Calculated properties

Cu6RhIr in P-6m2 by PBEsol → cell volume V (8 atoms) 96.39 Å³
CrAlPtSe4 in P-3m1 by r²SCAN+rVV10 → unit cell volume 303.4 Å³, number of formula units Z 2